compound	symmetry	method	result
BN	P-6m2	r²SCAN+rVV10	conventional cell volume (4 atoms) 34.97 Å³; volume per atom 8.742 Å³
K2CN2	C2/m	r2SCAN meta-GGA	conventional cell volume 179.1 Å³; number of formula units Z 2; volume per atom 17.91 Å³
InN	P-6m2	GFN1-xTB (tight binding)	conventional cell volume (Z = 1) 30.46 Å³; volume per atom 15.23 Å³
Ag2SiTe2Se	Cmc21	HSE06+D3	conventional cell volume 646.1 Å³; number of atoms in the cell 24
Sr2CaSnTe4	P2/m	PET-MAD-S 1.6 (machine-learned potential)	conventional cell volume 279.2 Å³; number of formula units Z 1
SrCd	Pm-3m	PET-OMAD-S (machine-learned potential)	conventional cell volume (Z = 1) 62.41 Å³; volume per atom 31.20 Å³
CaTaNi4Pd2	P-4m2	N12	conventional cell volume 110.9 Å³; number of atoms in the cell 8
Al3GaAs4	P-43m	DFT-LDA	conventional cell volume 179.0 Å³; number of atoms in the cell 8
ScSbO3	R-3	r²SCAN+rVV10	conventional cell volume (hexagonal axes) 481.5 Å³; number of formula units Z 6
Ge3Si11	R3m	SevenNet-l3i5 (machine-learned potential)	conventional cell volume (hexagonal axes) 886.3 Å³; number of atoms in the cell 42
Ba2SnBi2	C2/m	DFT (PBEsol)	conventional cell volume (20 atoms) 765.8 Å³
C15b ZrNi5	-	EAM (force field)	conventional cell volume 291.7 Å³; number of atoms in the cell 24
HfNbP	P-62m	DFT (PBEsol)	conventional cell volume (9 atoms) 147.0 Å³; volume per atom 16.33 Å³
Rh5PdSn3	P63/mcm	r2SCAN meta-GGA	conventional cell volume 287.3 Å³; number of atoms in the cell 18
CaTiIrIn	F-43m	N12	conventional cell volume 286.5 Å³; number of atoms in the cell 16
NbCo2Cu	Fm-3m	DFT-LDA	conventional cell volume 186.6 Å³; number of atoms in the cell 16
In3GaSe2S2	P3m1	PBE+D3(BJ)	conventional cell volume (8 atoms) 213.1 Å³; volume per atom 26.64 Å³
CaIrRuSi2	I-4m2	PET-OMAD-S (machine-learned potential)	conventional cell volume (Z = 2) 165.3 Å³
Ag8SbP2	C2/m	DFT (PBEsol)	conventional cell volume (22 atoms) 396.9 Å³; volume per atom 18.04 Å³
LiLuNiPb	F-43m	DFT-LDA	conventional cell volume (Z = 4) 259.7 Å³
TaVB2	R-3m	DFT (PBE)	conventional cell volume (hexagonal axes, 12 atoms) 132.3 Å³
WTaAl2	P4/mmm	PET-OMAD-S (machine-learned potential)	conventional cell volume (Z = 1) 62.87 Å³
TiGeO4	I-4m2	r2SCAN meta-GGA	conventional cell volume (12 atoms) 131.8 Å³
CaLaI5	Cmcm	r²SCAN+rVV10	conventional cell volume (Z = 4) 1145 Å³
LaPdAuAg	R3m	mBEEF	conventional cell volume (hexagonal axes) 266.1 Å³; number of atoms in the cell 12; volume per atom 22.18 Å³
ZnTe	F-43m	Stillinger-Weber (force field)	conventional cell volume (8 atoms) 227.1 Å³
Zn7STe6	R-3m	r2SCAN meta-GGA	conventional cell volume (hexagonal axes, 42 atoms) 943.2 Å³
InGaAsSb	R3m	revPBE	conventional cell volume (hexagonal axes) 376.9 Å³; number of atoms in the cell 12
TiTaO4	P-4m2	DFT (PBEsol)	conventional cell volume (6 atoms) 60.38 Å³; volume per atom 10.06 Å³
NaPt2Se3	R-3m	PET-OMAD-S (machine-learned potential)	conventional cell volume (hexagonal axes) 804.6 Å³; number of formula units Z 6
Ge3SiC6	R3m	rev-vdW-DF2	conventional cell volume (hexagonal axes, 30 atoms) 326.6 Å³; volume per atom 10.89 Å³
baddeleyite-type TiO2	-	SevenNet-0 (machine-learned potential)	conventional cell volume (12 atoms) 119.1 Å³